## monoclinic HfO2 (space group P21/c), Sc on Hf's site next to interstitial F
HSE results
remark: Sc_Hf–F_i(0) can rearrange into a lower defect; the host may rearrange around Sc_Hf–F_i(0); Sc_Hf–F_i can rearrange into a lower defect; the host may rearrange around F_i(0); F_i can rearrange into a lower defect
binding energy (positive if they attract) (Sc_Hf(0) + F_i(0) → Sc_Hf–F_i(0)): 0.92 eV